a film of cubic lanthanum monoselenide (100) on sillenite bismuth silicon oxide (100) was studied in r2SCAN+rVV10, where its d_min (film–substrate) equals 2.12 Å and its interfacial dipole shift equals -1.26 eV.